{"formula": "tetragonal PdLiH", "sg": "#123", "xc": "r2SCAN meta-GGA", "unscreened plasma energy of free electrons [eV]": 5.86, "least unscreened plasma energy over polarisations [eV]": 5.46, "interband onset [eV]": 1.46, "sunlight absorbed by an opaque piece [%]": 44, "daylight through a 10 nm film [%]": 45, "width of hyperbolic range [eV]": 0.00}
{"formula": "monoclinic GaIn2Ag8", "sg": "#12", "xc": "r2SCAN meta-GGA", "unscreened plasma energy of free electrons [eV]": 7.22, "least unscreened plasma energy over polarisations [eV]": 7.01, "lowest plasmon [eV]": 8.74, "plasmonic quality −ε1/ε2 at 633 nm": 1.3, "sunlight absorbed by an opaque piece [%]": 19, "daylight through a 10 nm film [%]": 28}
{"formula": "tetragonal Sn2Ni2Zr", "sg": "#129", "xc": "r2SCAN meta-GGA", "unscreened plasma energy of free electrons [eV]": 3.86, "least unscreened plasma energy over polarisations [eV]": 3.65, "lowest plasmon [eV]": 15.64, "sunlight absorbed by an opaque piece [%]": 45, "daylight through a 10 nm film [%]": 22, "width of hyperbolic range [eV]": 0.00}
{"formula": "rhombohedral GaSc2N", "sg": "#166", "xc": "r2SCAN meta-GGA", "unscreened plasma energy of free electrons [eV]": 4.58, "least unscreened plasma energy over polarisations [eV]": 3.56, "lowest plasmon [eV]": 13.73, "sunlight absorbed by an opaque piece [%]": 51, "daylight through a 10 nm film [%]": 32, "width of hyperbolic range [eV]": 0.00}
{"formula": "tetragonal Al3Pt4Ca2Si", "sg": "#115", "xc": "r2SCAN meta-GGA", "unscreened plasma energy of free electrons [eV]": 3.82, "least unscreened plasma energy over polarisations [eV]": 2.75, "lowest plasmon [eV]": 15.22, "plasmonic quality −ε1/ε2 at 633 nm": 0.86, "sunlight absorbed by an opaque piece [%]": 33, "daylight through a 10 nm film [%]": 33}
{"formula": "La2Pt5Ga4", "sg": "Fmmm", "xc": "r2SCAN meta-GGA", "unscreened plasma energy of free electrons [eV]": 3.59, "least unscreened plasma energy over polarisations [eV]": 2.51, "lowest plasmon [eV]": 13.20, "plasmonic quality −ε1/ε2 at 633 nm": 0.09, "sunlight absorbed by an opaque piece [%]": 43, "daylight through a 10 nm film [%]": 34}
{"formula": "PdAu8Al6", "sg": "R-3", "xc": "r2SCAN meta-GGA", "unscreened plasma energy of free electrons [eV]": 5.48, "least unscreened plasma energy over polarisations [eV]": 5.43, "plasmonic quality −ε1/ε2 at 633 nm": 0.53, "sunlight absorbed by an opaque piece [%]": 28, "daylight through a 10 nm film [%]": 18, "width of hyperbolic range [eV]": 0.00}
{"formula": "tetragonal Ga8Ni4La", "sg": "#139", "xc": "r2SCAN meta-GGA", "unscreened plasma energy of free electrons [eV]": 4.28, "least unscreened plasma energy over polarisations [eV]": 3.73, "lowest plasmon [eV]": 14.85, "sunlight absorbed by an opaque piece [%]": 41, "daylight through a 10 nm film [%]": 23, "width of hyperbolic range [eV]": 0.00}
{"formula": "tetragonal BiPd2Ca5", "sg": "#140", "xc": "r2SCAN meta-GGA", "unscreened plasma energy of free electrons [eV]": 2.30, "least unscreened plasma energy over polarisations [eV]": 1.91, "lowest plasmon [eV]": 10.47, "sunlight absorbed by an opaque piece [%]": 51, "daylight through a 10 nm film [%]": 41, "width of hyperbolic range [eV]": 0.00}
{"formula": "Ba2Pt5Au5", "sg": "Pmmm", "xc": "r2SCAN meta-GGA", "unscreened plasma energy of free electrons [eV]": 3.94, "least unscreened plasma energy over polarisations [eV]": 3.24, "lowest plasmon [eV]": 23.87, "plasmonic quality −ε1/ε2 at 633 nm": 0.06, "sunlight absorbed by an opaque piece [%]": 45, "daylight through a 10 nm film [%]": 24}
{"formula": "Ag2TaBr8", "sg": "P2/m", "xc": "r²SCAN+rVV10", "unscreened plasma energy of free electrons [eV]": 1.69, "least unscreened plasma energy over polarisations [eV]": 0.35, "lowest plasmon [eV]": 18.56, "sunlight absorbed by an opaque piece [%]": 78, "daylight through a 10 nm film [%]": 63, "width of hyperbolic range [eV]": 0.52}
{"formula": "HfOsGe", "sg": "P-62m", "xc": "r2SCAN meta-GGA", "unscreened plasma energy of free electrons [eV]": 4.14, "least unscreened plasma energy over polarisations [eV]": 2.33, "lowest plasmon [eV]": 21.76, "sunlight absorbed by an opaque piece [%]": 48, "daylight through a 10 nm film [%]": 25, "width of hyperbolic range [eV]": 0.23}